First-principles data

Within r²SCAN, hexagonal neodymium sesquioxide is found to have an electron Fröhlich coupling constant of 2.35, a polaronic binding energy of a conduction electron of 152 meV, an electron-polaron mass m_pol of 1.2 m0, a Fröhlich α (holes) of 3.25 and an E_bind of the hole polaron of 213 meV. spinel Y2ZnS4 was studied in r²SCAN, where its electron Fröhlich coupling constant equals 0.990, its polaronic binding energy of a conduction electron equals 39 meV, its electron-polaron mass m_pol equals 0.32 m0, its Fröhlich α (holes) equals 1.81, its E_bind of the hole polaron equals 72 meV and its effective mass of the hole polaron equals 1.5 m0. Ba6Mg7F26 (Immm, No. 71) was studied in r²SCAN, where its electron Fröhlich coupling constant equals 4.78, its polaronic binding energy of a conduction electron equals 208 meV, its electron-polaron mass m_pol equals 1.8 m0, its Fröhlich α (holes) equals 19.9 and its averaged LO-phonon energy ELO equals 40 meV. BaGeSi3O9 (P-6c2, No. 188) was studied in r²SCAN, where its electron Fröhlich coupling constant equals 2.85, its polaronic binding energy of a conduction electron equals 172 meV, its electron-polaron mass m_pol equals 0.98 m0 and its averaged LO-phonon energy ELO equals 58 meV. cadmium oxyorthosilicate (P4/nmm, No. 129) was studied in r²SCAN, where its electron Fröhlich coupling constant equals 1.80, its polaronic binding energy of a conduction electron equals 82 meV, its electron-polaron mass m_pol equals 0.39 m0 and its averaged LO-phonon energy ELO equals 44 meV. Within r2SCAN+rVV10 and r2SCAN, barium hexafluorophosphate (P-4m2, No. 115) is found to have an electron Fröhlich coupling constant of 4.99, a polaronic binding energy of a conduction electron of 196 meV, an electron-polaron mass m_pol of 2.5 m0 and an averaged LO-phonon energy ELO of 37 meV. Within r2SCAN+rVV10 and r2SCAN, Sr2Bi2Se5 (P-3m1, No. 164) is found to have an electron Fröhlich coupling constant of 1.12, a polaronic binding energy of a conduction electron of 21 meV, an electron-polaron mass m_pol of 0.32 m0, a Fröhlich α (holes) of 1.75, an E_bind of the hole polaron of 33 meV and an averaged LO-phonon energy ELO of 18 meV. Na4WO5 (P-1, No. 2) was studied in r²SCAN, where its electron Fröhlich coupling constant equals 7.87, its Fröhlich α (holes) equals 15.4 and its averaged LO-phonon energy ELO equals 56 meV. junitoite (CaZn2Si2O7·H2O) was studied in r²SCAN, where its electron Fröhlich coupling constant equals 2.36, its polaronic binding energy of a conduction electron equals 146 meV, its electron-polaron mass m_pol equals 0.72 m0 and its averaged LO-phonon energy ELO equals 60 meV. Within r²SCAN, RbScO2 (R-3m, No. 166) is found to have an electron Fröhlich coupling constant of 2.44, a polaronic binding energy of a conduction electron of 168 meV, an electron-polaron mass m_pol of 1.1 m0 and an averaged LO-phonon energy ELO of 67 meV. GaSbS3 (Pnma, No. 62) was studied in r2SCAN+rVV10 and r2SCAN, where its electron Fröhlich coupling constant equals 1.80, its polaronic binding energy of a conduction electron equals 43 meV, its electron-polaron mass m_pol equals 0.94 m0, its Fröhlich α (holes) equals 2.78, its E_bind of the hole polaron equals 64 meV and its averaged LO-phonon energy ELO equals 24 meV. Cs3Na2SnP3 (Cmce, No. 64) was studied in r2SCAN+rVV10 and r2SCAN, where its electron Fröhlich coupling constant equals 1.67, its polaronic binding energy of a conduction electron equals 39 meV, its electron-polaron mass m_pol equals 0.97 m0 and its averaged LO-phonon energy ELO equals 23 meV. Within r²SCAN, BaIn(BF4)F2 (P1) is found to have an electron Fröhlich coupling constant of 5.43, a polaronic binding energy of a conduction electron of 199 meV, a Fröhlich α (holes) of 14.5 and an averaged LO-phonon energy ELO of 34 meV. BaSrMgAs2 (Cmc2_1, No. 36) was studied in r2SCAN+rVV10 and r2SCAN, where its electron Fröhlich coupling constant equals 0.984, its polaronic binding energy of a conduction electron equals 23 meV, its electron-polaron mass m_pol equals 0.44 m0, its Fröhlich α (holes) equals 1.20, its E_bind of the hole polaron equals 28 meV and its effective mass of the hole polaron equals 0.72 m0. Ba2CuScO4 (P4/mmm) was studied in r²SCAN, where its electron Fröhlich coupling constant equals 3.70, its polaronic binding energy of a conduction electron equals 198 meV, its electron-polaron mass m_pol equals 3.9 m0 and its averaged LO-phonon energy ELO equals 51 meV. Within r²SCAN, Ca2Pd(PO4)2 (C2/m, No. 12) is found to have an electron Fröhlich coupling constant of 9.16, a Fröhlich α (holes) of 15.5 and an averaged LO-phonon energy ELO of 42 meV. ZrRhBi (F-43m, No. 216) was studied in r²SCAN, where its electron Fröhlich coupling constant equals 0.463, its polaronic binding energy of a conduction electron equals 13 meV, its electron-polaron mass m_pol equals 1.6 m0, its Fröhlich α (holes) equals 0.270, its E_bind of the hole polaron equals 7.6 meV and its effective mass of the hole polaron equals 0.58 m0. Within r2SCAN+rVV10 and r2SCAN, BaV2O2F8 (P-1, No. 2) is found to have an electron Fröhlich coupling constant of 13.4, a Fröhlich α (holes) of 13.1 and an averaged LO-phonon energy ELO of 38 meV. Within r2SCAN+rVV10 and r2SCAN, lithium guanidinate (P2_1/c, No. 14) is found to have an electron Fröhlich coupling constant of 1.75, a polaronic binding energy of a conduction electron of 150 meV, an electron-polaron mass m_pol of 1.3 m0, a Fröhlich α (holes) of 4.93 and an averaged LO-phonon energy ELO of 84 meV. Ba6PtS5 (C2/m, No. 12) was studied in r2SCAN+rVV10 and r2SCAN, where its electron Fröhlich coupling constant equals 3.25, its polaronic binding energy of a conduction electron equals 97 meV, its electron-polaron mass m_pol equals 2.9 m0 and its averaged LO-phonon energy ELO equals 29 meV. LiCa3SbO6 (R-3c) was studied in r²SCAN, where its electron Fröhlich coupling constant equals 2.31, its polaronic binding energy of a conduction electron equals 153 meV, its electron-polaron mass m_pol equals 0.73 m0 and its averaged LO-phonon energy ELO equals 64 meV. Pr3Si2S8I (C2/c) was studied in r²SCAN, where its electron Fröhlich coupling constant equals 2.34, its polaronic binding energy of a conduction electron equals 66 meV, its electron-polaron mass m_pol equals 1.8 m0, its Fröhlich α (holes) equals 2.32, its E_bind of the hole polaron equals 65 meV and its effective mass of the hole polaron equals 1.7 m0. Within r²SCAN, PtTiO4 (I4_1md, No. 109) is found to have an electron Fröhlich coupling constant of 1.46, a polaronic binding energy of a conduction electron of 86 meV, an electron-polaron mass m_pol of 1.3 m0, a Fröhlich α (holes) of 1.77, an E_bind of the hole polaron of 105 meV and an effective mass of the hole polaron of 2.1 m0. Within r²SCAN, Sr2ZnSnO5 (Cmc2_1, No. 36) is found to have an electron Fröhlich coupling constant of 1.83, a polaronic binding energy of a conduction electron of 98 meV, an electron-polaron mass m_pol of 0.47 m0, a Fröhlich α (holes) of 6.30 and an averaged LO-phonon energy ELO of 53 meV.